1. SbPO4 (space group P2_1/m), O_i center, in the growth limit that most favours this defect: r2SCAN+rVV10 with HSE06 band edges formation energy with Fermi level at valence band top (charge +1) 2.09 eV, formation energy with Fermi level at valence band top (charge 0) 2.69 eV, formation energy with Fermi level at valence band top (charge -1) 5.04 eV